- monoclinic Au6SeS3 in P2: r2SCAN+D4 volume of the conventional unit cell 498.0 Å³, number of formula units Z 2